Calculated properties

Within DFT (r2SCAN), monoclinic Ag1 Cu1 Pd1 (space group C2/m) is found to have an interband contribution to ε2 at 3 eV of 9.1 and an interband contribution to ε2 at 5 eV of 4.6. rhombohedral O2 Pt1 Rh1 (space group R-3m) was studied in DFT (r2SCAN), where its interband contribution to ε2 at 3 eV equals 14 and its interband contribution to ε2 at 5 eV equals 3.0. Within DFT (r2SCAN), orthorhombic Nb1 Ni1 Ta1 (space group Fddd) is found to have an interband contribution to ε2 at 0.5 eV of 117, an interband contribution to ε2 at 0.75 eV of 83, an interband contribution to ε2 at 1 eV of 61, an interband contribution to ε2 at 1.25 eV of 45, an interband contribution to ε2 at 1.5 eV of 32 and an interband contribution to ε2 at 2 eV of 24. Within DFT (r2SCAN), cubic Au6 Ca4 Pd7 (space group Im-3m) is found to have an interband contribution to ε2 at 3 eV of 11 and an interband contribution to ε2 at 5 eV of 5.4. monoclinic Au7 Pd5 (space group C2/m) was studied in DFT (r2SCAN), where its interband contribution to ε2 at 0.5 eV equals 43, its interband contribution to ε2 at 0.75 eV equals 36, its interband contribution to ε2 at 1 eV equals 32, its interband contribution to ε2 at 1.25 eV equals 27, its interband contribution to ε2 at 1.5 eV equals 23 and its interband contribution to ε2 at 2 eV equals 17. tetragonal Au1 In1 Nb2 (space group I4/mmm) was studied in DFT (r2SCAN), where its interband contribution to ε2 at 0.5 eV equals 52, its interband contribution to ε2 at 0.75 eV equals 19, its interband contribution to ε2 at 1 eV equals 20, its interband contribution to ε2 at 1.25 eV equals 19, its interband contribution to ε2 at 1.5 eV equals 20 and its interband contribution to ε2 at 2 eV equals 20. CuAu5Zn8 (space group I-4) was studied in DFT (r2SCAN), where its interband contribution to ε2 at 3 eV equals 7.4 and its interband contribution to ε2 at 5 eV equals 4.0. Within r2SCAN+rVV10, monoclinic Se4 Y3 (space group C2/m) is found to have an interband contribution to ε2 at 0.5 eV of 11, an interband contribution to ε2 at 0.75 eV of 12, an interband contribution to ε2 at 1 eV of 5.8, an interband contribution to ε2 at 1.25 eV of 4.2, an interband contribution to ε2 at 1.5 eV of 3.1 and an interband contribution to ε2 at 2 eV of 1.0. Within DFT (r2SCAN), B2 NiAl is found to have an interband contribution to ε2 at 3 eV of 11 and an interband contribution to ε2 at 5 eV of 8.7. BaSrRh2Si2 (space group P4mm) was studied in r2SCAN+rVV10, where its interband contribution to ε2 at 0.5 eV equals 28, its interband contribution to ε2 at 0.75 eV equals 20, its interband contribution to ε2 at 1 eV equals 24, its interband contribution to ε2 at 1.25 eV equals 16, its interband contribution to ε2 at 1.5 eV equals 20 and its interband contribution to ε2 at 2 eV equals 10. Within DFT (r2SCAN), cubic Ti1 W4 Zr1 (space group F-43m) is found to have an interband contribution to ε2 at 3 eV of 20 and an interband contribution to ε2 at 5 eV of 14. Within DFT (r2SCAN), TaNbRh2 (space group P4/mmm) is found to have an interband contribution to ε2 at 3 eV of 19 and an interband contribution to ε2 at 5 eV of 13. tetragonal Co1 Ga10 La2 (space group I4/mmm) was studied in DFT (r2SCAN), where its interband contribution to ε2 at 3 eV equals 21 and its interband contribution to ε2 at 5 eV equals 9.1. tetragonal Pt3 Rh1 Zn4 (space group P4/mmm) was studied in DFT (r2SCAN), where its interband contribution to ε2 at 0.5 eV equals 31, its interband contribution to ε2 at 0.75 eV equals 28, its interband contribution to ε2 at 1 eV equals 27, its interband contribution to ε2 at 1.25 eV equals 26, its interband contribution to ε2 at 1.5 eV equals 23 and its interband contribution to ε2 at 2 eV equals 19. Within DFT (r2SCAN), cubic Ca1 Ga1 La1 Pd1 (space group F-43m) is found to have an interband contribution to ε2 at 0.5 eV of 55, an interband contribution to ε2 at 0.75 eV of 18, an interband contribution to ε2 at 1 eV of 14, an interband contribution to ε2 at 1.25 eV of 11, an interband contribution to ε2 at 1.5 eV of 9.7 and an interband contribution to ε2 at 2 eV of 13. cubic Co1 Fe2 V1 (space group F-43m) was studied in DFT (r2SCAN), where its interband contribution to ε2 at 0.5 eV equals 48, its interband contribution to ε2 at 0.75 eV equals 68, its interband contribution to ε2 at 1 eV equals 37, its interband contribution to ε2 at 1.25 eV equals 26, its interband contribution to ε2 at 1.5 eV equals 30 and its interband contribution to ε2 at 2 eV equals 30. orthorhombic Al1 Mg1 Zn1 Zr1 (space group Pmmm) was studied in DFT (r2SCAN), where its interband contribution to ε2 at 3 eV equals 13 and its interband contribution to ε2 at 5 eV equals 11. orthorhombic Pd3 Pt2 Zn1 (space group Cmmm) was studied in DFT (r2SCAN), where its interband contribution to ε2 at 3 eV equals 10 and its interband contribution to ε2 at 5 eV equals 4.6. Within DFT (r2SCAN), tetragonal Cu9 Ga2 Y1 (space group I41/amd) is found to have an interband contribution to ε2 at 3 eV of 9.7 and an interband contribution to ε2 at 5 eV of 6.8. rhombohedral Pd1 S2 V1 (space group R3m) was studied in DFT (r2SCAN), where its interband contribution to ε2 at 3 eV equals 20 and its interband contribution to ε2 at 5 eV equals 6.2. Within DFT (r2SCAN), rhombohedral Ca4 Ga3 (space group R-3m) is found to have an interband contribution to ε2 at 0.5 eV of 58, an interband contribution to ε2 at 0.75 eV of 36, an interband contribution to ε2 at 1 eV of 31, an interband contribution to ε2 at 1.25 eV of 37, an interband contribution to ε2 at 1.5 eV of 23 and an interband contribution to ε2 at 2 eV of 15. Within DFT (r2SCAN), tetragonal Ge3 Ir4 Y2 Zn1 (space group P-4m2) is found to have an interband contribution to ε2 at 0.5 eV of 48, an interband contribution to ε2 at 0.75 eV of 32, an interband contribution to ε2 at 1 eV of 30, an interband contribution to ε2 at 1.25 eV of 17, an interband contribution to ε2 at 1.5 eV of 22 and an interband contribution to ε2 at 2 eV of 19. tetragonal Ca3 In2 Mg1 (space group P4/mmm) was studied in DFT (r2SCAN), where its interband contribution to ε2 at 0.5 eV equals 50, its interband contribution to ε2 at 0.75 eV equals 23, its interband contribution to ε2 at 1 eV equals 21, its interband contribution to ε2 at 1.25 eV equals 15, its interband contribution to ε2 at 1.5 eV equals 11 and its interband contribution to ε2 at 2 eV equals 12. orthorhombic As3 Ba1 Cu1 Hf1 (space group Cmcm) was studied in DFT (r2SCAN), where its interband contribution to ε2 at 0.5 eV equals 4.9, its interband contribution to ε2 at 0.75 eV equals 7.4, its interband contribution to ε2 at 1 eV equals 9.5, its interband contribution to ε2 at 1.25 eV equals 17, its interband contribution to ε2 at 1.5 eV equals 19 and its interband contribution to ε2 at 2 eV equals 8.6.